We ran r²SCAN on RbZn(HSeO₃)₂Cl [P2/c] (at 300 kelvin) and found that its phonon thermal conductivity along the a axis is 1.3 W/(m·K) and its lattice thermal conductivity along [001] is 1.6 W/(m·K).